Within r²SCAN, Cs3Mg2H7 (I4/mmm, tetragonal) is found to have a mean atomic volume of 17.7 A^3/atom. Zr–Hf–Ta–O glass (15.7 at.% Zr, 9 at.% Hf, 7.4 at.% Ta and 67.9 at.% O) was studied in r2SCAN+rVV10 (remark: a learned potential made the glass), where its mass density equals 7.34 g/cm³. ZnIn4As4S (R3m, rhombohedral) was studied in HSE12s, where its calculated E_gap equals 0.59 eV. B2 SmRh(100) on a tetragonal Ba4Sb2O(001) substrate was studied in r2SCAN+rVV10, where its closest atomic contact across the interface equals 2.63 Å and its dipole-induced potential shift at the interface equals 1.47 eV. PtZrSe3Te (Pm, monoclinic) ([001] axis strained uniaxially by +1.5%) was studied in r2SCAN+rVV10, where its density of electronic states g(E) within roughly 0.2 eV on either side of the Fermi level equals 0.133 states/eV per atom, its energy relative to the unstrained structure equals 1.346 meV atom⁻¹ and its σ_uniaxial (tensile > 0) equals 1.194 GPa. the zinc-blende BN(110)/monoclinic V2O5(001) heterointerface was studied in r2SCAN+rVV10 with HSE06 band edges, where its valence band offset (BN relative to V2O5) equals 1.53 eV and its conduction band offset (BN relative to V2O5) equals 4.49 eV. Within r²SCAN, PrTm3S6 (P2_1/m, monoclinic) is found to have a B/G of 2.04, a longitudinal sound velocity of 4.69 km/s, a transverse acoustic velocity of 2.55 km/s, an average sound velocity of 2.85 km/s, a Debye temperature of 298 K and a minimum phonon thermal conductivity of 0.67 W/(m·K). RuAl2 (I4/mmm, tetragonal) ((100) plane strained biaxially by +0.75%) was studied in SG4, where its mean atomic volume equals 13.8 A^3/atom. Within r2SCAN+U, CaNi3(P2O7)2 (P21/c) is found to have a 1D u_rms(Ca) at 298 K of 0.096 Å, a 1D u_rms(Ni) at 298 K of 0.070 Å, a 1D u_rms(P) at 298 K of 0.063 Å and a 1D u_rms(O) at 298 K of 0.084 Å. Within r²SCAN, Ti3NSe (Cmcm, orthorhombic) is found to have a g(EF) of 0.71 per eV per atom. Within r2SCAN+rVV10, from the Fermi surface, ordered In0.8Al0.2 (I4/m, tetragonal) is found to have a ⟨ħω_p⟩ of 9.97 eV. ScMg2 (P6/mmm, hexagonal) was studied in r²SCAN, where its mean atomic volume equals 23.4 A^3/atom. β-MnS was studied in vdW-DF3-opt2, where its formation energy equals -0.63 eV atom⁻¹. In experiments on it, the formation enthalpy is -47.6 kcal/mol (β, sphalerite, 298 K). In2GeS (R-3m, rhombohedral) was studied in GGA-PBEsol, where its wavenumber of the lowest-lying optical phonon at the Brillouin zone centre (negative if imaginary) equals 83.40 cm⁻¹. Na2AgPoF (P4/mmm) was studied in GGA-PBEsol (remark: doubtful: the cell and its end members may not have kept one structure), where its E_mix (ref. Na3PoF and Ag3PoF, both Pm-3m) equals -43.37 meV atom⁻¹. Within r²SCAN, MgV4S8 (F-43m, cubic) is found to have a 1D u_rms(Mg) at 0 K of 0.055 Å, a 1D u_rms(V) at 0 K of 0.043 Å and a 1D u_rms(S) at 0 K of 0.049 Å.